Simulation summary

At the DFT-r2SCAN level, NbRh4Pt4 (I4/mmm) shows a bare plasma frequency ωpl of 5.40 eV, a vF,rms of 4.63 ×10⁵ m/s, a figure of merit ρ0λ of 8.34 ×10⁻¹⁶ Ω m², an ωp,min of 5.37 eV, a max. plasma freq. of 5.46 eV and a product of bulk resistivity and mean free path (ρ0λ) along the optimal axis of 8.11 ×10⁻¹⁶ Ω m².